Calculated properties

At the hybrid DFT (HSE06) level, YAuS2 (space group P2/m) shows a unit cell volume (8 atoms) of 189.7 Å³.
According to PET-OMat-S (machine-learned potential), Ag₄AuEr (space group F4̄3m) (remark: not the ground state) has a unit cell volume (24 atoms) of 468.2 Å³.
According to PET-MAD-S 1.6 (machine-learned potential), ScGaBN₃ (space group P3m1) has a unit cell volume of 127.5 Å³, a number of atoms in the cell of 12 and a volume per atom of 10.63 Å³.
At the MACE-MPA-0 (machine-learned potential) level, ZrYNO₂ (space group Pmma) shows a unit cell volume of 142.5 Å³ and a number of formula units Z of 2.
According to PET-OMat-S (machine-learned potential), Pt₃NiSi₄ (space group Pm) has a unit cell volume (8 atoms) of 116.3 Å³.
At the DFT (PBEsol) level, HfTiRuNi (space group P4mm) shows a unit cell volume (4 atoms) of 59.20 Å³.
At the DFT (r2SCAN) level, CuPt₂Ni (space group P4/mmm) shows a unit cell volume (Z = 1) of 53.20 Å³ and a volume per atom of 13.30 Å³.
According to DFT (LDA), WTe₂ (tungsten ditelluride) (space group R3m) has a unit cell volume (hexagonal axes) of 217.0 Å³ and a number of formula units Z of 3.
At the DFT (r2SCAN) level, NiAs-type titanium arsenide (space group P6₃/mmc) shows a unit cell volume of 70.48 Å³ and a number of formula units Z of 2.
At the DFT (r2SCAN) level, Fe₄Mn (space group Fmmm) shows a unit cell volume (20 atoms) of 242.0 Å³ and a volume per atom of 12.10 Å³.
At the DFT (r2SCAN) level, TiSi2-type titanium digermanide shows a unit cell volume of 379.7 Å³ and a number of atoms in the cell of 24.
At the DFT (r2SCAN) level, Mo₂Pu₂C₃ (space group C2/m) shows a unit cell volume of 207.9 Å³ and a number of formula units Z of 2.